Computed values

1. La7Sn (Fm-3m): r²SCAN interband imaginary permittivity ε″ at 0.5 eV 154, interband imaginary permittivity ε″ at 0.75 eV 97, interband imaginary permittivity ε″ at 1 eV 64, interband imaginary permittivity ε″ at 1.25 eV 33, interband imaginary permittivity ε″ at 1.5 eV 26, interband imaginary permittivity ε″ at 2 eV 20
2. Sr5AuZn2 (I4/mcm): r²SCAN C11 41.7 GPa, C12 17.3 GPa, C13 16.6 GPa, C33 40.3 GPa, C44 10.4 GPa, C66 11.1 GPa
3. Li2Nb2OsIrGa2 (P-4m2, no. 115): r²SCAN Nb 4d PDOS at E_F (states/eV/Nb atom) 0.87, Os 5d PDOS at E_F (states/eV/Os atom) 0.86, Ir 5d PDOS at E_F (states/eV/Ir atom) 0.42, Ga 4s PDOS at E_F (states/eV/Ga atom) 0.008, Ga 4p PDOS at E_F (states/eV/Ga atom) 0.57
4. Ag2Cu2NpS4 (C2/m, no. 12): r²SCAN electron m* (∥ b) 2.8 m_0, electron effective mass at 7° from the a axis 3.2 m_0, effective electron mass at 7° to the ab-plane normal 9.0 m_0
5. CoRh2Sb3 (Pnma, no. 62), without spin polarization: r2SCAN+rVV10 formation energy per atom -0.34 eV atom⁻¹
6. ZrGe2 (Cmcm), (010) surface: PBEsol electron work function 4.25 eV
7. VZrCN (R-3m, no. 166), neutral antisite zirconium on the vanadium sublattice, pure-element reservoirs, 32-atom supercell: r2SCAN+SOC formation energy E_f -1.68 eV
8. CdI (P-3m1, no. 164): r2SCAN+rVV10 formation energy per atom -0.48 eV atom⁻¹
9. sulvanite Cu3NbTe4 (P-43m), W on Nb's site: HSE06 (remark: further charges may be stable) (+/0) level relative to the valence band maximum 1.00 eV, (+/0) level's depth below the conduction band minimum 0.52 eV, (0/-) level relative to the valence band maximum 1.45 eV, (0/-) level's depth below the conduction band minimum 0.07 eV
10. TlPb8O4Br9 (P4/n, no. 85): r2SCAN+rVV10 number of 6s electrons per thallium atom in filled states 2.0, thallium 6s band centre (filled states only, valence band top at zero) -3.47 eV, number of 6p electrons per thallium atom in filled states 0.6, thallium 6p band centre (filled states only, valence band top at zero) -2.04 eV, number of 6s electrons per lead atom in filled states 1.9, lead 6s band centre (filled states only, valence band top at zero) -5.83 eV
11. Mg2PaOsO8 (Cmmm, no. 65): r2SCAN shifted to the HSE06 gap computed optical absorption onset relative to E_g 0.45 eV, direct absorption edge (α = 10 μm⁻¹) 1.95 eV, theoretical maximum power conversion efficiency of a 0.5 μm thick solar cell from direct absorption 19.0 %
12. Hf2CoAl8 (P4/mmm, no. 123): r²SCAN mean atoms-in-molecules (AIM) basin volume for Hf 16.6 Å3, mean atoms-in-molecules (AIM) basin volume for Co 29.9 Å3, mean atoms-in-molecules (AIM) basin volume for Al 14.3 Å3
13. Ga3O3(AsO4) (R3m): r2SCANh magnetic moment per atom 0.00 μ_B/atom
14. KY(NH2)4 (C2/c, no. 15): r²SCAN E above hull 0.0 meV per atom, cohesive energy (E_coh) 3.68 eV atom⁻¹, density 2.08 g cm⁻³
15. HfTaSSe3 (P3m1), neutral S interstitial, 24-atom cell: rVV10 (remark: doubtful: the average over energy may be far from the value at the Fermi level itself, and can even change the other way) electronic density of states near the Fermi level (within about 0.4 eV) 0.293 states/eV per atom
16. Fe2RhPt3 (Cmmm): r²SCAN number of 3d electrons per iron atom in filled states 6.4, centre of gravity of the occupied Fe 3d states with respect to the Fermi energy -3.70 eV, number of 4d electrons per rhodium atom in filled states 8.3, centre of gravity of the occupied Rh 4d states with respect to the Fermi energy -2.70 eV, number of 5d electrons per platinum atom in filled states 9.0, centre of gravity of the occupied Pt 5d states with respect to the Fermi energy -3.78 eV